r2SCAN+U gives PbTiO3-type Bi₂ZnVO₆ a Neel temperature of 3.5 K, a mean field temperature of 5.0 K, a Curie Weiss temperature of -4.8 K, a magnon bandwidth of 2.8 meV and a fastest magnon speed of 1.2 km/s.
r2SCAN+U predicts that rhombohedral BiIn₂CrO₆ (R3) has a Neel temperature of 4.4 K, a mean field temperature of 5.3 K, a Curie Weiss temperature of -3.0 K, a magnon bandwidth of 1.0 meV, a fastest magnon speed of 0.53 km/s and a slowest magnon speed of 0.40 km/s.
r²SCAN predicts that CuCrTiS4 (Cm) has a Neel temperature of 24 K, a mean field temperature of 43 K, a Curie Weiss temperature of 11 K, a magnon bandwidth of 16 meV, a fastest magnon speed of 2.2 km/s and a slowest magnon speed of 1.4 km/s. In experiments on CuCrTiS4 (spinel, Fd-3m), the Curie-Weiss temperature is 25 K (another sample).
r²SCAN predicts that orthorhombic GdYS₃ (Pnma) has a Neel temperature of 7.4 K, a mean field temperature of 13 K, a Curie Weiss temperature of -13 K, a magnon bandwidth of 0.97 meV and a fastest magnon speed of 0.54 km/s.
r²SCAN predicts that tetragonal Y₅Al (P4/mmm) has a Neel temperature of 356 K, a mean field temperature of 606 K, a Curie Weiss temperature of 55 K, a magnon bandwidth of 603 meV and a fastest magnon speed of 46 km/s.
r²SCAN gives V2MoMn (P4/mmm) a Neel temperature of 1470 K, a mean field temperature of 2130 K, a Curie Weiss temperature of -2650 K, a magnon bandwidth of 792 meV and a fastest magnon speed of 180 km/s.
r2SCAN+U predicts that monoclinic CaWBO₅ (C2/c) has a Neel temperature of 16 K, a mean field temperature of 50 K, a Curie Weiss temperature of 46 K, a magnon bandwidth of 55 meV, a fastest magnon speed of 2.5 km/s and a slowest magnon speed of 0.73 km/s.
r2SCAN+U+rVV10 gives tetragonal Tl₅FeBr₈ (I-4) a Neel temperature of 18 K, a mean field temperature of 23 K, a Curie Weiss temperature of -23 K and a magnon bandwidth of 2.4 meV.
r2SCAN+rVV10 gives monoclinic HgRuCl₆ (C2/m) a Neel temperature of 17 K, a mean field temperature of 38 K and a Curie Weiss temperature of -35 K.
r²SCAN gives cubic Sr₂FeTaO₆ (Fm-3m) a Neel temperature of 65 K, a mean field temperature of 90 K, a Curie Weiss temperature of -146 K, a magnon bandwidth of 12 meV, a fastest magnon speed of 8.6 km/s and a slowest magnon speed of 6.9 km/s.
r²SCAN predicts that monoclinic Zr₂FeGe (P2₁/m) has a Neel temperature of 577 K, a mean field temperature of 778 K, a Curie Weiss temperature of -417 K, a magnon bandwidth of 387 meV, a fastest magnon speed of 110 km/s and a slowest magnon speed of 84 km/s.
r²SCAN predicts that trigonal CdZnPdF₆ (P-31c) has a Neel temperature of 1.8 K, a mean field temperature of 2.6 K, a Curie Weiss temperature of -4.4 K, a magnon bandwidth of 0.90 meV, a fastest magnon speed of 0.64 km/s and a slowest magnon speed of 0.24 km/s.
r2SCAN+U predicts that monoclinic Zn₂NiAsO₆ (C2/c) has a Neel temperature of 5.2 K, a mean field temperature of 14 K, a Curie Weiss temperature of -11 K, a magnon bandwidth of 7.7 meV, a fastest magnon speed of 2.7 km/s and a slowest magnon speed of 1.2 km/s.
r2SCAN+U+rVV10 predicts that monoclinic CuMg₂Cl₆ (C2/m) has a Neel temperature of 5.1 K, a mean field temperature of 18 K, a Curie Weiss temperature of 13 K, a magnon bandwidth of 19 meV and a fastest magnon speed of 1.6 km/s.
r2SCAN+U predicts that orthorhombic copper(II) tantalate (Imm2) has a Neel temperature of 2.5 K, a mean field temperature of 4.0 K, a Curie Weiss temperature of -8.1 K, a magnon bandwidth of 2.5 meV and a fastest magnon speed of 2.1 km/s.
r²SCAN predicts that monoclinic MnSiB (P2₁/m) (remark: The state that began with all its spins parallel has lost its moments, and lies 3.5 meV per spin above this order in r2SCAN, which is far less than parallel spins do in the model. So its spins don't follow the model, and none of these values can be relied on) has a Neel temperature of 122 K, a mean field temperature of 186 K, a magnon bandwidth of 180 meV and a fastest magnon speed of 84 km/s.
r2SCAN+U gives orthorhombic LiMnVO₄ (Cmcm) a Neel temperature of 25 K, a mean field temperature of 48 K, a Curie Weiss temperature of -30 K, a magnon bandwidth of 5.1 meV, a fastest magnon speed of 2.0 km/s and a slowest magnon speed of 0.81 km/s.
r²SCAN gives monoclinic Na₂NiOsO₆ (P2₁/c) a Neel temperature of 131 K, a mean field temperature of 171 K, a Curie Weiss temperature of -201 K, a magnon bandwidth of 50 meV and a fastest magnon speed of 33 km/s.
r²SCAN gives monoclinic Mn₃Sc₃S₈ (C2/m) a Neel temperature of 122 K, a mean field temperature of 201 K, a Curie Weiss temperature of -16 K, a magnon bandwidth of 54 meV, a fastest magnon speed of 5.7 km/s and a slowest magnon speed of 3.7 km/s.